DFT results

According to SevenNet-0 (machine-learned potential), BiFeO3 in R3c (remark: not the ground state) has a volume of the conventional unit cell (hexagonal axes, 30 atoms) of 388.0 Å³ and a volume per atom of 12.93 Å³. At the DFT (r2SCAN) level, orthorhombic permanganate of potash in Pnma, No. 62 shows a unit-cell volume (Z = 4) of 375.9 Å³. According to DFT (r2SCAN), tetragonal boron thiophosphate in I$\bar{4}$, No. 82 has a unit cell volume of 229.9 Å³, a number of atoms in the cell of 12 and a volume per atom of 19.16 Å³. At the optB86b-vdW level, Pt3Bi4Te2 in P31m shows a cell volume of 238.9 Å³ and a number of atoms in the cell of 9. According to DFT (r2SCAN), cubic Cu$_{3}$Mg in Pm$\bar{3}$m, No. 221 has a unit cell volume (4 atoms) of 51.77 Å³. At the MACE-MPA-0 (machine-learned potential) level, trigonal V$_{3}$Mo$_{2}$Cr$_{4}$ in P$\bar{3}$m1, No. 164 shows a volume of the unit cell of 118.3 Å³ and a number of atoms in the cell of 9. At the DFT (r2SCAN) level, V2Ir3Ga in P4/mmm shows a volume of the conventional unit cell (Z = 1) of 82.31 Å³. According to DFT (r2SCAN), orthorhombic TiBeSi in Pnma, No. 62 has a unit cell volume of 147.2 Å³ and a number of atoms in the cell of 12. At the DFT (r2SCAN) level, hexagonal Sr$_{5}$Mg in P$\bar{6}$m2, No. 187 shows a volume of the conventional unit cell of 309.7 Å³, a number of atoms in the cell of 6 and a volume per atom of 51.62 Å³. According to r²SCAN+U, triclinic Na$_{5}$Fe$_{3}$O$_{8}$ in P$\bar{1}$, No. 2 has a unit cell volume of 170.1 Å³ and a number of atoms in the cell of 16. At the r²SCAN+SOC level, LuIn2Te2S2 in Cm shows a volume of the conventional unit cell of 392.7 Å³, a number of atoms in the cell of 14 and a volume per atom of 28.05 Å³. According to OFR2, Pb4MgS4Se in R-3m has a unit-cell volume (hexagonal axes, Z = 3) of 738.1 Å³. At the DFT (r2SCAN) level, AlPaBr8 in Pm shows a cell volume (10 atoms) of 365.8 Å³ and a volume per atom of 36.58 Å³. At the r²SCAN+D3(BJ) level, 1T-platinum disulphide shows a unit cell volume (3 atoms) of 55.60 Å³ and a volume per atom of 18.53 Å³. At the PET-OMAD-S (machine-learned potential) level, hexagonal TiTaRu$_{2}$ in P$\bar{6}$m2, No. 187 shows a volume of the conventional unit cell of 60.16 Å³ and a number of atoms in the cell of 4. At the DFT (r2SCAN) level, Al2SiO5 in C2/c shows a unit cell volume of 262.4 Å³ and a number of formula units Z of 4.